First-principles data

Task: estimate the r²SCAN+rVV10 result for amorphous Si oxynitride with 78% N (remark: a learned potential made the glass; this method failed its lab check; its conductivities tend to be low).
Answer: Allen-Feldman thermal conductivity (100 K) 0.480 W/(m K), Allen-Feldman thermal conductivity (150 K) 0.782 W/(m K), Allen-Feldman thermal conductivity (200 K) 1.02 W/(m K), Allen-Feldman thermal conductivity (250 K) 1.20 W/(m K), Allen-Feldman thermal conductivity (400 K) 1.52 W/(m K) and Allen-Feldman thermal conductivity (500 K) 1.63 W/(m K)

Q: What does r²SCAN+rVV10 give for melt-quenched amorphous Nb$_{15.6}$Ta$_{10.7}$Hf$_{2.6}$O$_{71.1}$ (remark: a learned potential made the glass; this method failed its lab check; its conductivities tend to be low)?
A: The Allen-Feldman thermal conductivity (100 K) is 0.362 W/(m K), the Allen-Feldman thermal conductivity (150 K) is 0.490 W/(m K), the Allen-Feldman thermal conductivity (200 K) is 0.581 W/(m K), the Allen-Feldman thermal conductivity (250 K) is 0.649 W/(m K), the Allen-Feldman thermal conductivity (400 K) is 0.763 W/(m K) and the Allen-Feldman thermal conductivity (500 K) is 0.801 W/(m K).

Q: What does r²SCAN+rVV10 give for amorphous Si53Ca47 oxynitride with 37% N (remark: a learned potential made the glass; this method failed its lab check; its conductivities tend to be low)?
A: The Allen-Feldman thermal conductivity (600 K) is 1.07 W/(m K).

Task: estimate the r²SCAN+rVV10 result for melt-quenched amorphous germanium-tellurium-sulfur (20 at.% Ge, 38 at.% Te and 42 at.% S) (remark: a learned potential made the glass; the alloy has partly unmixed; this method failed its lab check; its conductivities tend to be low).
Answer: Allen-Feldman thermal conductivity (600 K) 0.145 W/(m K)

Q: What does r²SCAN+rVV10 give for melt-quenched amorphous Al$_{25}$P$_{10.7}$O$_{64.3}$ (remark: a learned potential made the glass; this method failed its lab check; its conductivities tend to be low)?
A: The Allen-Feldman thermal conductivity (600 K) is 1.28 W/(m K).

Q: What does r²SCAN+rVV10 give for melt-quenched amorphous Si$_{17.5}$Al$_{10.2}$Zr$_{7.4}$O$_{65}$ (remark: a learned potential made the glass; this method failed its lab check; its conductivities tend to be low)?
A: The Allen-Feldman thermal conductivity (100 K) is 0.427 W/(m K), the Allen-Feldman thermal conductivity (150 K) is 0.603 W/(m K), the Allen-Feldman thermal conductivity (200 K) is 0.729 W/(m K), the Allen-Feldman thermal conductivity (250 K) is 0.820 W/(m K), the Allen-Feldman thermal conductivity (400 K) is 0.980 W/(m K) and the Allen-Feldman thermal conductivity (500 K) is 1.04 W/(m K).

Task: estimate the r²SCAN+rVV10 result for amorphous Ti62Ta23Sc10Zr5 oxide (remark: a learned potential made the glass; this method failed its lab check; its conductivities tend to be low).
Answer: Allen-Feldman thermal conductivity (600 K) 1.17 W/(m K)

Q: What does r²SCAN+rVV10 give for melt-quenched amorphous Ti$_{15.7}$Nb$_{9.9}$Ta$_{5.2}$O$_{69.2}$ (remark: a learned potential made the glass; this method failed its lab check; its conductivities tend to be low)?
A: The Allen-Feldman thermal conductivity (100 K) is 0.441 W/(m K), the Allen-Feldman thermal conductivity (150 K) is 0.624 W/(m K), the Allen-Feldman thermal conductivity (200 K) is 0.756 W/(m K), the Allen-Feldman thermal conductivity (250 K) is 0.852 W/(m K), the Allen-Feldman thermal conductivity (400 K) is 1.01 W/(m K) and the Allen-Feldman thermal conductivity (500 K) is 1.06 W/(m K).

Task: estimate the r²SCAN+rVV10 result for amorphous Ge22Sb22Te32Se24 (remark: a learned potential made the glass; this method failed its lab check; its conductivities tend to be low).
Answer: Allen-Feldman thermal conductivity (100 K) 0.138 W/(m K), Allen-Feldman thermal conductivity (150 K) 0.144 W/(m K), Allen-Feldman thermal conductivity (200 K) 0.147 W/(m K), Allen-Feldman thermal conductivity (250 K) 0.148 W/(m K), Allen-Feldman thermal conductivity (400 K) 0.149 W/(m K) and Allen-Feldman thermal conductivity (500 K) 0.150 W/(m K)

Task: estimate the r²SCAN+rVV10 result for amorphous Si0.94Zr0.06O0.096N1.27 (remark: a learned potential made the glass; this method failed its lab check; its conductivities tend to be low).
Answer: Allen-Feldman thermal conductivity (600 K) 1.73 W/(m K)

Q: What does r²SCAN+rVV10 give for melt-quenched amorphous germanium-arsenic-tellurium-selenium (15 at.% Ge, 20 at.% As, 20 at.% Te and 45 at.% Se) (remark: a learned potential made the glass; this method failed its lab check; its conductivities tend to be low)?
A: The Allen-Feldman thermal conductivity (100 K) is 0.119 W/(m K), the Allen-Feldman thermal conductivity (150 K) is 0.125 W/(m K), the Allen-Feldman thermal conductivity (200 K) is 0.128 W/(m K), the Allen-Feldman thermal conductivity (250 K) is 0.129 W/(m K), the Allen-Feldman thermal conductivity (400 K) is 0.131 W/(m K) and the Allen-Feldman thermal conductivity (500 K) is 0.131 W/(m K).

Q: What does r²SCAN+rVV10 give for melt-quenched amorphous In/Si-doped SnO$_{2}$ (12 cation % In and 8 cation % Si) (remark: a learned potential made the glass; this method failed its lab check; its conductivities tend to be low)?
A: The Allen-Feldman thermal conductivity (100 K) is 0.417 W/(m K), the Allen-Feldman thermal conductivity (150 K) is 0.555 W/(m K), the Allen-Feldman thermal conductivity (200 K) is 0.650 W/(m K), the Allen-Feldman thermal conductivity (250 K) is 0.717 W/(m K), the Allen-Feldman thermal conductivity (400 K) is 0.822 W/(m K) and the Allen-Feldman thermal conductivity (500 K) is 0.854 W/(m K).

Task: estimate the r²SCAN+rVV10 result for melt-quenched amorphous Si$_{23.5}$Mg$_{20.8}$O$_{31.8}$N$_{24}$ (remark: a learned potential made the glass; this method failed its lab check; its conductivities tend to be low).
Answer: Allen-Feldman thermal conductivity (600 K) 1.43 W/(m K)

Q: What does r²SCAN+rVV10 give for melt-quenched amorphous Si$_{18.6}$Al$_{10.2}$Ba$_{10.2}$Sr$_{5.3}$O$_{31.2}$N$_{24.5}$ (remark: a learned potential made the glass; this method failed its lab check; its conductivities tend to be low)?
A: The Allen-Feldman thermal conductivity (100 K) is 0.321 W/(m K), the Allen-Feldman thermal conductivity (150 K) is 0.442 W/(m K), the Allen-Feldman thermal conductivity (200 K) is 0.529 W/(m K), the Allen-Feldman thermal conductivity (250 K) is 0.592 W/(m K), the Allen-Feldman thermal conductivity (400 K) is 0.701 W/(m K) and the Allen-Feldman thermal conductivity (500 K) is 0.738 W/(m K).

Q: What does r²SCAN+rVV10 give for melt-quenched amorphous Si:H (24 at.% H, ρ = 2.240 g/cm³) (remark: a learned potential made the glass; this method failed its lab check; its conductivities tend to be low)?
A: The Allen-Feldman thermal conductivity (100 K) is 0.358 W/(m K), the Allen-Feldman thermal conductivity (150 K) is 0.459 W/(m K), the Allen-Feldman thermal conductivity (200 K) is 0.521 W/(m K), the Allen-Feldman thermal conductivity (250 K) is 0.560 W/(m K), the Allen-Feldman thermal conductivity (400 K) is 0.615 W/(m K) and the Allen-Feldman thermal conductivity (500 K) is 0.630 W/(m K).

Q: What does r²SCAN+rVV10 give for melt-quenched amorphous antimony-tellurium (29 at.% Sb and 71 at.% Te) (remark: a learned potential made the glass; this method failed its lab check; its conductivities tend to be low)?
A: The Allen-Feldman thermal conductivity (600 K) is 0.157 W/(m K).

Q: What does r²SCAN+rVV10 give for melt-quenched amorphous Al$_{22.6}$Si$_{10.9}$Ca$_{5.4}$O$_{61.1}$ (remark: a learned potential made the glass; this method failed its lab check; its conductivities tend to be low)?
A: The Allen-Feldman thermal conductivity (600 K) is 1.29 W/(m K).

Q: What does r²SCAN+rVV10 give for melt-quenched amorphous germanium-antimony-tellurium (21 at.% Ge, 13 at.% Sb and 66 at.% Te) (remark: a learned potential made the glass; this method failed its lab check; its conductivities tend to be low)?
A: The Allen-Feldman thermal conductivity (600 K) is 0.140 W/(m K).

Task: estimate the r²SCAN+rVV10 result for melt-quenched amorphous Ge-doped Ga$_{2}$O$_{3}$ (21 cation % Ge) (remark: a learned potential made the glass; this method failed its lab check; its conductivities tend to be low).
Answer: Allen-Feldman thermal conductivity (100 K) 0.460 W/(m K), Allen-Feldman thermal conductivity (150 K) 0.615 W/(m K), Allen-Feldman thermal conductivity (200 K) 0.717 W/(m K), Allen-Feldman thermal conductivity (250 K) 0.788 W/(m K), Allen-Feldman thermal conductivity (400 K) 0.901 W/(m K) and Allen-Feldman thermal conductivity (500 K) 0.936 W/(m K)

Task: estimate the r²SCAN+rVV10 result for melt-quenched amorphous Zr$_{17.3}$Hf$_{9.4}$La$_{8}$O$_{65.3}$ (remark: a learned potential made the glass; this method failed its lab check; its conductivities tend to be low).
Answer: Allen-Feldman thermal conductivity (100 K) 0.425 W/(m K), Allen-Feldman thermal conductivity (150 K) 0.591 W/(m K), Allen-Feldman thermal conductivity (200 K) 0.710 W/(m K), Allen-Feldman thermal conductivity (250 K) 0.793 W/(m K), Allen-Feldman thermal conductivity (400 K) 0.920 W/(m K) and Allen-Feldman thermal conductivity (500 K) 0.958 W/(m K)

Task: estimate the r²SCAN+rVV10 result for melt-quenched amorphous gallium-germanium-tellurium (8 at.% Ga, 14 at.% Ge and 78 at.% Te) (remark: a learned potential made the glass; this method failed its lab check; its conductivities tend to be low).
Answer: Allen-Feldman thermal conductivity (600 K) 0.129 W/(m K)

Task: estimate the r²SCAN+rVV10 result for melt-quenched amorphous silver-germanium-selenium-sulfur (10 at.% Ag, 17 at.% Ge, 45 at.% Se and 28 at.% S) (remark: a learned potential made the glass; this method failed its lab check; its conductivities tend to be low).
Answer: Allen-Feldman thermal conductivity (100 K) 0.141 W/(m K), Allen-Feldman thermal conductivity (150 K) 0.150 W/(m K), Allen-Feldman thermal conductivity (200 K) 0.153 W/(m K), Allen-Feldman thermal conductivity (250 K) 0.155 W/(m K), Allen-Feldman thermal conductivity (400 K) 0.157 W/(m K) and Allen-Feldman thermal conductivity (500 K) 0.158 W/(m K)

Task: estimate the r²SCAN+rVV10 result for amorphous Hf65Ti35 oxide (remark: a learned potential made the glass; this method failed its lab check; its conductivities tend to be low).
Answer: Allen-Feldman thermal conductivity (100 K) 0.403 W/(m K), Allen-Feldman thermal conductivity (150 K) 0.580 W/(m K), Allen-Feldman thermal conductivity (200 K) 0.719 W/(m K), Allen-Feldman thermal conductivity (250 K) 0.822 W/(m K), Allen-Feldman thermal conductivity (400 K) 0.993 W/(m K) and Allen-Feldman thermal conductivity (500 K) 1.05 W/(m K)

Task: estimate the r²SCAN+rVV10 result for amorphous Al50Bi50 oxide (remark: a learned potential made the glass; this method failed its lab check; its conductivities tend to be low).
Answer: Allen-Feldman thermal conductivity (100 K) 0.285 W/(m K), Allen-Feldman thermal conductivity (150 K) 0.400 W/(m K), Allen-Feldman thermal conductivity (200 K) 0.486 W/(m K), Allen-Feldman thermal conductivity (250 K) 0.549 W/(m K), Allen-Feldman thermal conductivity (400 K) 0.649 W/(m K) and Allen-Feldman thermal conductivity (500 K) 0.680 W/(m K)

Q: What does r²SCAN+rVV10 give for melt-quenched amorphous Nb$_{20.6}$Si$_{6.5}$Ta$_{2.4}$O$_{70.5}$ (remark: a learned potential made the glass; the cells have voids; this method failed its lab check; its conductivities tend to be low)?
A: The Allen-Feldman thermal conductivity (600 K) is 0.878 W/(m K).

Q: What does r²SCAN+rVV10 give for melt-quenched amorphous Si$_{18.5}$Al$_{10.6}$P$_{5.1}$O$_{65.8}$ (remark: a learned potential made the glass; this method failed its lab check; its conductivities tend to be low)?
A: The Allen-Feldman thermal conductivity (600 K) is 1.09 W/(m K).

Task: estimate the r²SCAN+rVV10 result for melt-quenched amorphous (Al$_{0.56}$B$_{0.22}$Y$_{0.22}$)$_{2}$O$_{3}$ (remark: a learned potential made the glass; this method failed its lab check; its conductivities tend to be low).
Answer: Allen-Feldman thermal conductivity (600 K) 1.19 W/(m K)

Q: What does r²SCAN+rVV10 give for melt-quenched amorphous germanium-arsenic-selenium (31 at.% Ge, 28 at.% As and 41 at.% Se) (remark: a learned potential made the glass; this method failed its lab check; its conductivities tend to be low)?
A: The Allen-Feldman thermal conductivity (100 K) is 0.153 W/(m K), the Allen-Feldman thermal conductivity (150 K) is 0.164 W/(m K), the Allen-Feldman thermal conductivity (200 K) is 0.169 W/(m K), the Allen-Feldman thermal conductivity (250 K) is 0.172 W/(m K), the Allen-Feldman thermal conductivity (400 K) is 0.175 W/(m K) and the Allen-Feldman thermal conductivity (500 K) is 0.175 W/(m K).

Task: estimate the r²SCAN+rVV10 result for melt-quenched amorphous Ge$_{19.5}$Pb$_{14}$Al$_{5.4}$O$_{61.1}$ (remark: a learned potential made the glass; this method failed its lab check; its conductivities tend to be low).
Answer: Allen-Feldman thermal conductivity (100 K) 0.266 W/(m K), Allen-Feldman thermal conductivity (150 K) 0.340 W/(m K), Allen-Feldman thermal conductivity (200 K) 0.388 W/(m K), Allen-Feldman thermal conductivity (250 K) 0.421 W/(m K), Allen-Feldman thermal conductivity (400 K) 0.475 W/(m K) and Allen-Feldman thermal conductivity (500 K) 0.492 W/(m K)

Q: What does r²SCAN+rVV10 give for melt-quenched amorphous Si$_{24.8}$Zn$_{12.8}$O$_{62.4}$ (remark: a learned potential made the glass; this method failed its lab check; its conductivities tend to be low)?
A: The Allen-Feldman thermal conductivity (600 K) is 0.860 W/(m K).

Q: What does r²SCAN+rVV10 give for melt-quenched amorphous Hf$_{17.4}$Al$_{12.8}$Ta$_{4.5}$O$_{65.3}$ (remark: a learned potential made the glass; this method failed its lab check; its conductivities tend to be low)?
A: The Allen-Feldman thermal conductivity (600 K) is 1.03 W/(m K).

Task: estimate the r²SCAN+rVV10 result for melt-quenched amorphous antimony-tellurium (47 at.% Sb and 53 at.% Te) (remark: a learned potential made the glass; this method failed its lab check; its conductivities tend to be low).
Answer: Allen-Feldman thermal conductivity (100 K) 0.148 W/(m K), Allen-Feldman thermal conductivity (150 K) 0.154 W/(m K), Allen-Feldman thermal conductivity (200 K) 0.156 W/(m K), Allen-Feldman thermal conductivity (250 K) 0.157 W/(m K), Allen-Feldman thermal conductivity (400 K) 0.159 W/(m K) and Allen-Feldman thermal conductivity (500 K) 0.159 W/(m K)